First-principles data

Crystal	Symmetry	Case	Theory	Result
calcium ferrite-type CaAl$_2$O$_4$	Pnma	sodium interstitial	the study of a defect (r2SCAN, against HSE06's band edges, with one trapped carrier's self-interaction removed)	E$_f$(defect) at E$_F$ = (E$_V$ + E$_C$)/2 for the most favorable chemical potentials 4.55 eV; interstitial incorporation energy of sodium from its elemental phase, with the Fermi level at the centre of the band gap 4.36 eV
MgBeSe$_2$	I-42d	antimony-for-selenium substitution	the study of a defect (r2SCAN, against HSE06's band edges)	E$_f$(defect) at E$_F$ = (E$_V$ + E$_C$)/2 for the most favorable chemical potentials 1.60 eV
Te$_7$O$_6$F$_{30}$	R-3	antimony-for-tellurium substitution	the study of a defect (r2SCAN+rVV10, against HSE06's band edges, with one trapped carrier's self-interaction removed)	E$_f$(defect) at E$_F$ = (E$_V$ + E$_C$)/2 for the most favorable chemical potentials 1.07 eV
Ag$_2$GeTe$_2$Se	Cmc2$_1$	magnesium interstitial	the study of a defect (r2SCAN+rVV10, against HSE06's band edges)	E$_f$(defect) at E$_F$ = (E$_V$ + E$_C$)/2 for the most favorable chemical potentials 1.56 eV; interstitial E$_f$ at E$_F$ = E$_g$/2 (elemental chemical potential) -1.08 eV
orthorhombic AgInS$_2$	-	carbon interstitial	the study of a defect (r2SCAN, against HSE06's band edges)	E$_f$(defect) at E$_F$ = (E$_V$ + E$_C$)/2 for the most favorable chemical potentials 3.76 eV; interstitial E$_f$ at E$_F$ = E$_g$/2 (elemental chemical potential) 3.76 eV
Sr3TeSe2	P-3m1	Na on Sr's site	the study of a defect (r2SCAN+rVV10, against HSE06's band edges, with one trapped carrier's self-interaction removed)	E$_f$(defect) at E$_F$ = (E$_V$ + E$_C$)/2 for the most favorable chemical potentials -0.03 eV
Ag$_3$Hg$_2$In$_3$Te$_8$	P-4	fluorine interstitial	the study of a defect (r2SCAN+rVV10, against HSE06's band edges)	E$_f$(defect) at E$_F$ = (E$_V$ + E$_C$)/2 for the most favorable chemical potentials 0.68 eV; interstitial E$_f$ at E$_F$ = E$_g$/2 (elemental chemical potential) -2.70 eV
Ag$_2$Al$_2$Se$_3$S	C2	arsenic-for-sulfur substitution	the study of a defect (r2SCAN, against HSE06's band edges)	E$_f$(defect) at E$_F$ = (E$_V$ + E$_C$)/2 for the most favorable chemical potentials 1.07 eV; ΔH$_f$ of the defect at E$_F$ = E$_{VBM}$ + E$_g$/2 on its energetically preferred site, in its most favorable growth limit 1.07 eV